TaNbC$_2$ (space group P$\bar{6}$m2) was studied in GGA-PBE, where its volume of the unit cell (4 atoms) equals 52.89 Å³ and its volume per atom equals 13.22 Å³. Tl$_2$Ca$_3$F$_8$ (space group C2/m) was studied in r2SCAN+rVV10, where its volume of the unit cell (26 atoms) equals 504.1 Å³. Within r2SCAN+rVV10, Cs$_6$H$_2$Br$_3$F (space group C2/m) is found to have a volume of the unit cell (24 atoms) of 893.8 Å³ and a volume per atom of 37.24 Å³. LiAuSb (space group F-43m) was studied in GGA-PBE, where its volume of the unit cell equals 260.9 Å³, its number of formula units Z equals 4 and its volume per atom equals 21.74 Å³. Within r²SCAN, Sr$_2$Au$_4$Zn$_3$Sn (space group P$\bar{4}$m2) is found to have a volume of the unit cell of 221.1 Å³ and a number of formula units Z of 1. TaV$_4$C$_5$ (space group I4/m) was studied in r²SCAN, where its volume of the unit cell equals 188.6 Å³, its number of atoms in the cell equals 20 and its volume per atom equals 9.430 Å³. In2Mo3O12 (space group Pbcn) was studied in HSE, where its volume of the unit cell (68 atoms) equals 1281 Å³ and its volume per atom equals 18.84 Å³. Within GGA-PBE, ScGaN2 (space group R-3m) is found to have a volume of the unit cell (hexagonal axes) of 127.8 Å³ and a number of atoms in the cell of 12.